| formula | symmetry | case | expt. | functional | theoretical band gap E<sub>g</sub> [eV] |
|---|---|---|---|---|---|
| monoclinic Hf(SeO<sub>3</sub>)<sub>2</sub> | P2<sub>1</sub>/c, #14 | - | - | HSE06 hybrid DFT | 5.69 |
| orthorhombic Cu<sub>2</sub>ZnZrSe<sub>4</sub> | Aem2, #39 | - | - | revPBE0 | 1.15 |
| monoclinic Tl<sub>2</sub>CrUSe<sub>4</sub> | P2/m, #10 | - | - | r²SCAN+rVV10 | 0.00 |
| trigonal CsAlAsH | P3m1, #156 | +2.4% biaxial strain parallel to (0001), zero out-of-plane strain | - | TM | 1.81 |
| CdSnI4 | P2/m | - | - | HSE06+D3 | 2.25 |
| cubic Cu<sub>4</sub>Al | P2<sub>1</sub>3, #198 | +3% biaxial strain parallel to (001), zero out-of-plane strain | - | r2SCAN meta-GGA | 0.00 |
| orthorhombic SnGeO<sub>4</sub> | Cmmm, #65 | - | - | DD-r²SCANH with spin-orbit coupling | 4.10 |
| orthorhombic MnAl<sub>2</sub>Ge | Cmcm, #63 | +3% biaxial strain parallel to (010), zero out-of-plane strain | - | PBEsol+DMFT | 0.00 |
| monoclinic Co<sub>2</sub>As<sub>2</sub>O<sub>7</sub> | Cm, #8 | - | - | HSE06 hybrid DFT | 3.79 |
| orthorhombic LiSCN | Pnma, #62 | - | - | r2SCAN meta-GGA | 3.95 |
| rhombohedral NiMoF<sub>6</sub> | R-3, #148 | +2.4% uniaxial deformation along [0001], cell otherwise fixed | - | M06-SX | 2.92 |
| rhombohedral CaLi<sub>4</sub>As<sub>2</sub> | R-3m, #166 | - | - | HSE06 hybrid DFT | 1.56 |
| MgIn2Se4 | I-42m | (101) surface, 10.3 Å film | - | HSE06 hybrid DFT | 2.06 |
| monoclinic La<sub>6</sub>Ru<sub>3</sub>Ag | P2<sub>1</sub>/m, #11 | - | - | r2SCAN meta-GGA | 0.00 |
| CuAgSc2S4 | P2221 | 2 + 2 superlattice | - | WC | 1.26 |
| GaTaO2 | Cmcm | - | - | r2SCAN meta-GGA | 0.00 |
| tetragonal CrPaGe<sub>2</sub>O<sub>8</sub> | I-4m2, #119 | - | - | HSE06 hybrid DFT | 3.10 |
| cubic Tl<sub>2</sub>SiF<sub>6</sub> | Fm-3m, #225 | - | - | HSE06 hybrid DFT | 6.12 |
| Rb2GeSb2 | Ibam | - | - | HSE06 hybrid DFT | 1.06 |
| trigonal In<sub>3</sub>AlN<sub>3</sub>Sb | P3m1, #156 | - | - | rMS-RPBEl | 0.00 |
| rhombohedral ScIn<sub>2</sub>GaO<sub>6</sub> | R3, #146 | - | - | G0W0 with spin-orbit coupling | 4.41 |
| forsterite (Mg<sub>2</sub>SiO<sub>4</sub>) | - | - | optical gap = 7.5 eV (forsterite, single crystal, onset of absorption, possibly excitonic, band gap may be higher, optical transmission) | GW (G0W0@r²SCAN) | 8.44 |
| orthorhombic MoSi<sub>3</sub>C<sub>4</sub> | Amm2, #38 | under 6 GPa | - | SCAN | 0.00 |
| 4H-CdBr<sub>2</sub> | - | - | CdBr2 (R-3m): band gap = 4.5 eV | HSE06 hybrid DFT | 4.06 |
| triclinic CsKCo<sub>2</sub>Br<sub>8</sub> | P-1, #2 | - | - | HSE06 hybrid DFT | 2.15 |
| orthorhombic Sr(VO)<sub>2</sub>(PO<sub>4</sub>)<sub>2</sub> | Fdd2, #43 | - | - | HSE06 hybrid DFT | 3.38 |
| orthorhombic NaIn<sub>2</sub>I<sub>3</sub> | Immm, #71 | - | - | SCAN | 1.92 |
| LuInO3 | P63cm | - | - | r²SCANh | 3.16 |
| orthorhombic AlOF | Pmmn, #59 | - | - | r²SCAN+rVV10 | 6.60 |
| monoclinic Y<sub>2</sub>Cr<sub>2</sub>O<sub>7</sub> | C2/m, #12 | - | - | HSE06 hybrid DFT | 3.57 |
| tetragonal Li<sub>2</sub>HgSiTe<sub>4</sub> | I-42m, #121 | - | - | HSE06 hybrid DFT | 1.62 |
| wurtzite CdS | P63mc | on the r2SCAN+rVV10 structure | band gap = 2.4 eV (greenockite) | PBEsol with ACBN0's U's | 2.56 |